Compound	Space group	Functional	avg. distance from Al to its 4 NNs [Å]	avg. distance from Ga to its 4 NNs [Å]
monoclinic Cr2AlGaS6	Cm	r2SCAN+rVV10	2.247	2.270